First-principles data

crystal  symmetry  functional  remark  result
SmPd2Pb  Fm-3m  r2SCAN  -  cell volume (Z = 4) 331.0 Å³
Ag2CdSnSTe3  P1  HSE06  -  cell volume (Z = 1) 252.6 Å³
Sn<sub>2</sub>YO<sub>3</sub>F  Imm2  r2SCAN+rVV10  -  cell volume (Z = 2) 217.1 Å³
Sn<sub>2</sub>CuAuAg<sub>4</sub>  Amm2  PBEsol  -  cell volume (16 atoms) 281.6 Å³
Zr<sub>3</sub>Te  I-4  PBEsol  -  cell volume 709.4 Å³; number of atoms in the cell 32
FeTaS2Se2  P-6m2  rVV10  -  cell volume 118.8 Å³; number of formula units Z 1
Ta2Os3IrZn2  Pn-3m  r2SCAN  -  cell volume 236.6 Å³; number of atoms in the cell 16; volume per atom 14.79 Å³
Mo<sub>2</sub>N  P6<sub>3</sub>/mmc  PBEsol  -  cell volume (Z = 2) 70.82 Å³
KClO<sub>3</sub>  R3m  PBE  -  cell volume (hexagonal axes) 274.6 Å³; number of formula units Z 3
ZnCuCo4S8  F-43m  PBE  -  cell volume 873.0 Å³; number of atoms in the cell 56
Pd  -  CHGNet 0.3.0 (machine-learned potential)  -  cell volume 61.78 Å³; number of atoms in the cell 4; volume per atom 15.44 Å³
Co  Im-3m  optB86b-vdW  -  cell volume 21.44 Å³; number of atoms in the cell 2
V<sub>2</sub>PdAsTe  P2<sub>1</sub>/m  SevenNet-0 (machine-learned potential)  -  cell volume 185.8 Å³; number of atoms in the cell 10; volume per atom 18.58 Å³
CdI2-type PdTe<sub>2</sub>  -  r2SCAN+rVV10  -  cell volume 73.66 Å³; number of atoms in the cell 3
LaP<sub>5</sub>  P2<sub>1</sub>/m  r2SCAN  -  cell volume 265.6 Å³; number of atoms in the cell 12
CsSn  Cmcm  PBEsol  -  cell volume 380.5 Å³; number of atoms in the cell 8; volume per atom 47.56 Å³
BeO  P42/mnm  N12  -  cell volume (Z = 4) 56.34 Å³
W<sub>6</sub>V<sub>5</sub>Nb  Immm  r2SCAN  -  cell volume (24 atoms) 355.9 Å³; volume per atom 14.83 Å³
GeSiCSn  R3m  SevenNet-0 (machine-learned potential)  -  cell volume (hexagonal axes) 225.0 Å³; number of formula units Z 3; volume per atom 18.75 Å³
CoPt<sub>7</sub>  I4/mmm  PBEsol  not the ground state  cell volume 233.4 Å³; number of formula units Z 2; volume per atom 14.59 Å³
cubic perovskite PbSnO3  Pm-3m  r2SCAN+rVV10  -  cell volume (5 atoms) 67.08 Å³; volume per atom 13.42 Å³
ordered W<sub>0.25</sub>Mo<sub>0.75</sub>  C2/m  HSE03  -  cell volume (8 atoms) 124.2 Å³
InN  -  PET-MAD-S 1.6+D3(BJ) (machine-learned potential)  -  cell volume (Z = 2) 61.61 Å³
SrPt6B2  P6/mmm  PBEsol  -  cell volume (9 atoms) 148.1 Å³
AgPt<sub>2</sub>Pd<sub>6</sub>  Immm  EAM (force field)  -  cell volume 266.6 Å³; number of formula units Z 2
CuCoW  P3<sub>1</sub>12  LDA  -  cell volume (Z = 3) 107.9 Å³; volume per atom 11.98 Å³
Ag<sub>2</sub>ScY  P4/mmm  r2SCAN  -  cell volume 87.64 Å³; number of atoms in the cell 4
cubic double perovskite NbYBa<sub>2</sub>O<sub>6</sub>  -  HSE06  -  cell volume 600.0 Å³; number of atoms in the cell 40
CrSb<sub>2</sub>O<sub>14</sub>S<sub>2</sub>  R-3  r2SCAN  -  cell volume (hexagonal axes) 687.4 Å³; number of atoms in the cell 57; volume per atom 12.06 Å³
Be<sub>4</sub>Cu<sub>3</sub>Mn  Im-3m  r2SCAN  -  cell volume 156.6 Å³; number of atoms in the cell 16
Mg₄SeSTe₂  No. 39  HSE06  -  cell volume 916.6 Å³; number of formula units Z 4; volume per atom 28.64 Å³
TaNi2Ir  Cmcm  r2SCAN  -  cell volume 208.2 Å³; number of atoms in the cell 16; volume per atom 13.01 Å³